Computed values

At the r²SCAN+rVV10 shifted to the HSE06 gap level, orthorhombic FrGdMnSe3 [No. 63] shows a threshold energy for direct absorption of 1 per micrometer of 3.14 eV, a theoretical onset–gap separation (E_onset − E_gap) of 0.18 eV, a threshold energy for direct absorption of 10 per micrometer of 3.44 eV, a direct-transition absorption coefficient α(589 nm) of 0.00 per μm and an ideal solar cell efficiency for a 0.5 μm thick absorber with direct absorption only of 3.2 %.
At the r²SCAN+rVV10 level, Si-Ca-O-N glass (cation ratio Si:Ca = 85:15, N/(N+O) = 0.52) (remark: a learned potential made the glass) shows an average BEC of Ca of 2.44 e, an average BEC of N of -2.27 e, an average BEC of O of -1.92 e and an average BEC of Si of 3.19 e.
At the r²SCAN level, hexagonal Y2In [No. 194] (remark: the magnetic order is undecided) shows a largest local moment of 0.34 Bohr magnetons, a J_s of 0.00 T, a magnitude of the spin polarization at the Fermi level of 0.00 % and an energy change from FM to the most stable non-FM ordering of -3 meV per magnetic atom.
According to r²SCAN+U, tetragonal CaMnFeF6 [No. 102] has an rms displacement of Ca along c at 298 K of 0.089 angstrom, a Ca RMS displacement ⊥ c at 298 K of 0.106 angstrom, an rms displacement of Mn along c at 298 K of 0.085 angstrom, a Mn RMS displacement ⊥ c at 298 K of 0.100 angstrom, an rms displacement of Fe along c at 298 K of 0.082 angstrom and a Fe RMS displacement ⊥ c at 298 K of 0.093 angstrom.
At the r²SCAN+rVV10 level, kagome CsTi3Bi5 shows a total DOS at the Fermi energy calculated with SOC of 0.60 per eV per atom.
At the r²SCAN level, rhombohedral Fe3GaAl [No. 166] shows a number of electrons in occupied 3p states per Al atom of 2.3 and an E_F-referenced center of mass of the occupied Al 3p partial DOS of -3.29 eV.
At the r²SCAN+rVV10 level, orthorhombic Sr4BiNTe [No. 63] shows an energy offset between the first and second valence bands of 0.00 eV.
At the r²SCAN level, monoclinic La3Ru2Cu4 [No. 12] shows a ρλ figure of merit along the worst transport axis of 37.2 ×10⁻¹⁶ Ω m².
At the r²SCAN+U level, tetragonal CrSnRuO6 [No. 102] (for T = 300 K) shows a phononic part of the thermal conductivity for heat flow along the crystallographic a axis of 21 W/(m·K), a lattice contribution to the b-axis thermal conductivity of 21 W/(m·K) and a κ_ph ∥ c of 28 W/(m·K).
At the r²SCAN level, orthorhombic Mg3Ga5 [No. 63] shows an average net Bader charge per Mg atom of 1.54 e and an average net Bader charge per Ga atom of -0.92 e.
At the r²SCAN+rVV10 level, tetragonal Au4InBi2Sb [No. 139] shows a ΔH_f of 0.0 eV atom⁻¹.
According to r²SCAN, SrBiTaO6 [P-31c] has a theoretical electronic band gap of 2.1 eV.
According to r²SCAN+rVV10, triclinic C26H30N8NiS4 [No. 2] has an average net Bader charge per Ni atom of 0.53 e, an average net Bader charge per C atom of 0.32 e, an average net Bader charge per N atom of -1.29 e, an average net Bader charge per H atom of 0.07 e and an average net Bader charge per S atom of -0.16 e.
At the r²SCAN+U level, Na3TiV3O8 [C2/m] shows a magnetization M of 0.1 μ_B/atom.
According to HSE06, without spin-orbit coupling, Ca2VN3 [C2/c] has a theoretical energy gap of the photodiode's absorbing layer of 2.74 eV.
At the r²SCAN level, orthorhombic Y6Ni2Te [No. 71] shows a magnetization M of 0.0 μ_B/atom.